{"compound": "cubic YRh4Sn", "space_group": "F-43m", "method": "DFT-r2SCAN", "real permittivity ε′ at 633 nm": -18, "absorptive part ε2 of the complex permittivity for 633 nm light": 31}
{"compound": "hexagonal TiCoSi", "space_group": "P-62m", "method": "DFT-HSE06", "remark": "doubtful: it includes the strain energy of another functional's geometry", "formation energy [eV atom⁻¹]": -0.64}